BaTiBi₃ (#194), Ca substituting for Ba, substitution level 1/6 / BLYP (remark: doubtful: it includes the strain energy of another functional's geometry) / substitution energy E_sub: 1.2 eV